Computed values

Ba2SiSe2S2 in P2_1/m by DD-RSH-CAM with spin-orbit coupling -> computed excess of the least direct gap over the band gap by DD-RSH-CAM 0.13 eV
CdIn2F4 in I4/mmm by DD-RSH-CAM with spin-orbit coupling -> computed excess of the least direct gap over the band gap by DD-RSH-CAM 0.35 eV
Ba2La2Se5 in Cmcm by DD-RSH-CAM with spin-orbit coupling -> computed excess of the least direct gap over the band gap by DD-RSH-CAM 0.18 eV
Ga2Sb2C4N2H16S7 in C2/c by DD-RSH-CAM with spin-orbit coupling -> computed excess of the least direct gap over the band gap by DD-RSH-CAM 0.10 eV